Q: What does optB86b-vdW give for Sb$_{4}$Te$_{3}$ (space group R$\bar{3}$m)?
A: The total magnetic moment is 0.00 μB/formula unit.

Q: What does r2SCAN+rVV10 give for K$_{2}$NaSe$_{2}$Br (space group P6$_{3}$/mmc)?
A: The total magnetic moment is 0.00 μB/formula unit.